monoclinic Cu2CsIBrCl in P21/m, no. 11 by r2SCAN+rVV10 → quadrupole coupling size (Cu) 12.8 MHz, highest NQR line (Cu) 7.12 MHz, field gradient Vzz (I) 20.4 ×10²¹ V/m², field gradient's asymmetry (I) 0.95, quadrupole coupling size (I) 340 MHz, highest NQR line (I) 90.6 MHz
tetragonal Ga2CuNiLa in P4/nmm, no. 129 by DFT-r2SCAN → quadrupole coupling size (Ni) 3.62 MHz, highest NQR line (Ni) 1.81 MHz, field gradient Vzz (Cu) 1.64 ×10²¹ V/m², field gradient's asymmetry (Cu) 0.00, quadrupole coupling size (Cu) 8.72 MHz, highest NQR line (Cu) 4.36 MHz
tetragonal ZnPdScY in P4mm, no. 99 by DFT-r2SCAN → quadrupole coupling size (Zn) 0.470 MHz, highest NQR line (Zn) 0.141 MHz
BaCaMnF7 in P21/c by r2SCAN+U → quadrupole coupling size (Ca) 2.56 MHz, highest NQR line (Ca) 0.539 MHz, field gradient Vzz (Mn) -6.73 ×10²¹ V/m², field gradient's asymmetry (Mn) 0.47, quadrupole coupling size (Mn) 53.7 MHz, highest NQR line (Mn) 15.5 MHz
Mg2Ag3Zn2 in C2/m by DFT-r2SCAN → quadrupole coupling size (Zn) 1.95 MHz, highest NQR line (Zn) 0.527 MHz
orthorhombic Zr4BN2 in Cmcm, no. 63 by DFT-r2SCAN → quadrupole coupling size (N) 0.390 MHz, highest NQR line (N) 0.320 MHz
monoclinic ZrMnO4 in P2/c, no. 13 by r2SCAN+U → quadrupole coupling size (Zr) 50.1 MHz, highest NQR line (Zr) 14.4 MHz
hexagonal MnZr3Hf3Sb2 in P-62m, no. 189 by DFT-r2SCAN → quadrupole coupling size (Zr) 28.2 MHz, highest NQR line (Zr) 7.94 MHz, field gradient Vzz (Mn) 3.09 ×10²¹ V/m², field gradient's asymmetry (Mn) 0.09, quadrupole coupling size (Mn) 24.7 MHz, highest NQR line (Mn) 7.38 MHz
trigonal Zn2LaSb2 in P-3m1, no. 164 by r2SCAN+rVV10 → quadrupole coupling size (Zn) 0.187 MHz, highest NQR line (Zn) 0.056 MHz, field gradient Vzz (Sb) -10.9 ×10²¹ V/m², field gradient's asymmetry (Sb) 0.00, quadrupole coupling size (Sb) 143 MHz, highest NQR line (Sb) 43.0 MHz
orthorhombic BaS2 in Immm, no. 71 by r2SCAN+rVV10 → quadrupole coupling size (S) 46.1 MHz, highest NQR line (S) 23.1 MHz
tetragonal ZnCuCs2Cl6 in I4/mmm, no. 139 by r2SCAN+U+rVV10 → quadrupole coupling size (Cu) 62.9 MHz, highest NQR line (Cu) 31.4 MHz, field gradient Vzz (Zn) -11.6 ×10²¹ V/m², field gradient's asymmetry (Zn) 0.00, quadrupole coupling size (Zn) 34.3 MHz, highest NQR line (Zn) 10.3 MHz
monoclinic C15H13HgNOS2 in Cc, no. 9 by r2SCAN+rVV10 → quadrupole coupling size (O) 10.1 MHz, highest NQR line (O) 3.03 MHz